Simulation summary

Rb2YbMgAs2 (P-4m2)
functional: r²SCAN
r2SCAN gap without the coupling: 0.22 eV

TbTe(100)/SiO2(001) [P4_12_12] stack
functional: r2SCAN+rVV10
shortest distance across: 2.03 Å

LaCoInGaBi (Pmmm), 1 + 1 superlattice
functional: GGA-PBEsol
formation energy: -0.42 eV per atom

Mn5SnBr12 (C2/m)
functional: r2SCAN+U+rVV10
mean electron effective mass: 1.70 electron masses